Computed values

According to self-consistent phonons (a learned potential corrected by r2SCAN, on DFT's structure as the potential relaxed it when warm), rhombohedral Nd$_{3}$YAl$_{4}$O$_{12}$ in #167 (temperature: 1000) has a S$_{vib}$ (1000 K, SCPH, r2SCAN-corrected MLIP) of 874 J/(mol K), a SCPH stabilisation temperature with a machine-learned force field corrected to the r2SCAN level of 0.0 K and a lattice anharmonicity σ at 1000 K (SCPH with an r²SCAN-corrected force field, zero-point effects omitted) of 0.34.